DFT results

Crystal; Space group; Theory; Electric field gradient (EFG) Vzz at lanthanum nuclei [×10²¹ V/m²]; (Vxx − Vyy)/Vzz at the La site; Absolute value of the nuclear quadrupole coupling constant of lanthanum [MHz]; Highest La NQR frequency [MHz]; Electric field gradient (EFG) Vzz at tantalum nuclei [×10²¹ V/m²]; (Vxx − Vyy)/Vzz at the Ta site
TaLa₄N₅; I4; r2SCAN; -12.4; 0.78; 61.6; 12.3; 37.2; 0.00